Simulation summary

a film of rhombohedral Sb₂Te₂Se(0001) on orthorhombic NaAlF₄(010) was studied in r2SCAN+rVV10 with HSE06 band edges, where its valence band offset (film relative to the substrate) equals 5.23 eV and its conduction band offset (film relative to the substrate) equals -3.86 eV.
B6C in R-3m was studied in r2SCAN, where its pressure shift rate of the highest-frequency vibrational mode equals 5.7 cm-1/GPa, its mode Grüneisen parameter of the highest-frequency phonon equals 1.01, its minimum mode Grüneisen parameter for frequencies at or above 50 cm-1 equals -0.12 and its B equals 218 GPa.
Tl3DyY2Se6 in C2/m was studied in r2SCAN+rVV10, where its out-of-plane hole effective mass (⊥ ab) equals 0.16 m_e, its hole effective mass along the b axis equals 0.44 m_e and its a-axis hole mass mh,a equals 0.44 m_e.
SrAl₂Te₄ in P4/nbm, tetragonal was studied in PBEsol (remark: without LO-TO splitting), where its maximum zone-center phonon frequency (no LO-TO splitting) equals 362 cm-1.
Within WC, InAlS2 in C2/c is found to have an average volume per atom of 23 Å³/atom.
SnSb4Se7 in P-3m1 was studied in r2SCAN+rVV10, where its conduction-band effective mass equals 0.20 m_e.
A C atom occupying an O lattice site (C_O) in beta-Li₃PO₄ (site 4b at 0.21 0.69 0.4) was studied in r2SCAN with HSE06 band edges, where its transition level ε(+4/+3) measured down from the CBM equals 7.19 eV, its transition level ε(+1/0) measured from the VBM equals 2.23 eV, its transition level ε(+1/0) measured down from the CBM equals 5.78 eV, its transition level ε(0/-1) measured from the VBM equals 4.91 eV and its transition level ε(0/-1) measured down from the CBM equals 3.10 eV.
The (001) surface of Ag₂GeTe₃ in Cc, monoclinic was studied in r2SCAN+rVV10 (remark: may be polar), where its surface energy γ equals 0.4 J/m^2.
Within r2SCAN+rVV10, Ba₅RhI₅ in C2/m, monoclinic is found to have a calculated Eg of 0.0 eV.
ZrTiIn₂ in P4/mmm, tetragonal was studied in r2SCAN, where its shortest In–In bond length equals 3.06 Å and its shortest Zr–Ti distance equals 3.06 Å.
Within r2SCAN, MgPtGe in Pnma, orthorhombic is found to have a CIE L* of 77, a redness (a*) of 5, a CIELAB b* of 1 and a C* of 5.
Within r2SCAN, NbPdAl in I4mm is found to have a plasma energy of 4.25 eV, an rms band velocity at the Fermi level of 5.73 ×10⁵ m/s, a λ × ρ0 of 16.7 ×10⁻¹⁶ Ω m², a minimum unscreened plasma frequency of 3.68 eV, a plasma frequency along the direction where it is highest of 4.50 eV and a ρλ along the most favorable axis of 13.9 ×10⁻¹⁶ Ω m².